1. Fe4O5 (space group Cmcm): rVV10 Fe spin moment 3.38 μ_B, O spin moment 0.15 μ_B
2. Fe2SiO4 (space group Pnma): optB88-vdW Fe spin moment 3.35 μ_B; vs experiment: ordered moment 3.88 μB (fayalite, for Fe, 10 K, M1 site, canted, neutron diffraction)
3. DyFeO3 orthoferrite: revPBE (remark: 4f moments left out) Fe spin moment 3.59 μ_B